{"compound": "monoclinic CaGe2MgO6", "space_group": "C2/c, monoclinic", "method": "HSE06", "calculated minimum direct energy gap [eV]": 4.68, "bandgap calculated with spin–orbit coupling (SOC) [eV]": 4.56}